{"formula": "orthorhombic Ti2Pb", "sg": "Cmcm", "xc": "optB88-vdW", "unit cell volume (Z = 4) [Å³]": 229.9}